Q: What does r2SCAN meta-GGA give for tetragonal AgGaSiSe<sub>4</sub> (I-4)?
A: The unit-cell volume (14 atoms) is 357.4 Å³.

Q: What does MACE-MPA-0+D3(BJ) (machine-learned potential) give for rhombohedral TlGaSeTe (R3m)?
A: The unit-cell volume (hexagonal axes) is 359.0 Å³ and the number of formula units Z is 3.

Q: What does r2SCAN meta-GGA give for CsCl-type LiAu (Pm-3m)?
A: The unit-cell volume is 29.60 Å³ and the number of formula units Z is 1.

Q: What does EAM (force field) give for monoclinic Pt<sub>2</sub>Ni<sub>2</sub>Cu<sub>5</sub>Al (C2)?
A: The unit-cell volume (20 atoms) is 242.4 Å³ and the volume per atom is 12.12 Å³.

Q: What does PET-OMAD-S (machine-learned potential) give for triclinic NbWMo<sub>4</sub> (P-1)?
A: The unit-cell volume is 94.28 Å³ and the number of atoms in the cell is 6.

Q: What does r2SCAN meta-GGA give for Bi8AlNi8Pr7 (F-43m)?
A: The unit-cell volume (Z = 4) is 2296 Å³.

Task: estimate the r2SCAN meta-GGA result for SrGeN2 (P21/c).
Answer: unit-cell volume (Z = 4) 243.4 Å³

Q: What does GGA-PBEsol give for orthorhombic Ir<sub>4</sub>CuGa<sub>3</sub> (Fmmm)?
A: The unit-cell volume (Z = 4) is 429.9 Å³.

Task: estimate the r2SCAN meta-GGA result for triclinic YIr<sub>4</sub>Sn<sub>3</sub>Sb<sub>9</sub> (P1).
Answer: unit-cell volume 411.2 Å³, number of atoms in the cell 17 and volume per atom 24.19 Å³

Task: estimate the MACE-MPA-0 (machine-learned potential) result for monoclinic Mo<sub>3</sub>Mn<sub>3</sub>Sn<sub>2</sub> (Pm).
Answer: unit-cell volume (Z = 1) 124.7 Å³

Q: What does PET-OMAD-S (machine-learned potential) give for orthorhombic Al<sub>4</sub>NAs<sub>3</sub> (Amm2)?
A: The unit-cell volume (16 atoms) is 306.7 Å³.

Q: What does r2SCAN meta-GGA give for tetragonal ordered SrI<sub>0.5</sub>Br<sub>1.5</sub> (P-4m2)?
A: The unit-cell volume is 217.7 Å³ and the number of atoms in the cell is 6.

Q: What does HSE06 hybrid DFT give for monoclinic Mg<sub>6</sub>Zn<sub>14</sub>MoTe<sub>3</sub>O<sub>32</sub> (C2)?
A: The unit-cell volume (Z = 2) is 1245 Å³ and the volume per atom is 11.12 Å³.

Q: What does r2SCAN meta-GGA give for orthorhombic Fe<sub>5</sub>Ga<sub>3</sub> (Cmmm)?
A: The unit-cell volume is 203.4 Å³, the number of formula units Z is 2 and the volume per atom is 12.71 Å³.

Task: estimate the rev-vdW-DF2 result for GaInNSb (R3m).
Answer: unit-cell volume (hexagonal axes) 242.1 Å³ and number of atoms in the cell 12

Q: What does MACE-MPA-0 (machine-learned potential) give for tetragonal Fe<sub>5</sub>Sn<sub>7</sub> (I4mm)?
A: The unit-cell volume is 454.7 Å³ and the number of formula units Z is 2.

Task: estimate the r2SCAN+rVV10 result for Tl3Ge2Br7 (I4/mmm).
Answer: unit-cell volume (24 atoms) 785.5 Å³

Q: What does r2SCAN+rVV10 give for RbAgHfTe2S (P21/m)?
A: The unit-cell volume is 343.0 Å³, the number of atoms in the cell is 12 and the volume per atom is 28.58 Å³.

Task: estimate the GGA-PBEsol result for cinnabar HgTe (P3121).
Answer: unit-cell volume 179.8 Å³ and number of formula units Z 3

Task: estimate the PET-OMAD-S (machine-learned potential) result for rhombohedral In<sub>2</sub>Ga<sub>2</sub>P<sub>3</sub>Bi (R3m).
Answer: unit-cell volume (hexagonal axes) 609.9 Å³ and number of formula units Z 3

Q: What does PBE+D3(BJ) give for PtSeTe (P3m1)?
A: The unit-cell volume (Z = 1) is 65.44 Å³ and the volume per atom is 21.81 Å³.

Q: What does r2SCAN+D4 give for Cd2Zn2S3Se (R3m)?
A: The unit-cell volume (hexagonal axes, 24 atoms) is 550.7 Å³.

Q: What does MACE-MPA-0 (machine-learned potential) give for Ba4SbCl5 (Immm)?
A: The unit-cell volume (Z = 2) is 781.2 Å³.

Task: estimate the BEEF-vdW result for hexagonal YNiAs (P-6m2).
Answer: unit-cell volume 55.76 Å³ and number of formula units Z 1